Computed values

At the r2SCAN level, Ir4SiP (space group P4/mmm) shows a field gradient Vzz (Si) of -0.05 ×10²¹ V/m², a field gradient Vzz (P) of 0.19 ×10²¹ V/m² and a field gradient's asymmetry (P) of 0.00.